formula & symmetry & method & result \\
\hline
InSe & Pnnm & PET-MAD-S 1.6 (machine-learned potential) & cell volume 220.5 Å³; number of atoms in the cell 8 \\
Sc$_{3}$ZnO & Pm$\bar{3}$m, #221 & r2SCAN & cell volume (5 atoms) 82.10 Å³ \\
TaInF6 & Fm-3m & r2SCAN+SOC & cell volume (32 atoms) 821.5 Å³ \\
B20 PdAl & - & HSEsol & cell volume (Z = 4) 112.6 Å³ \\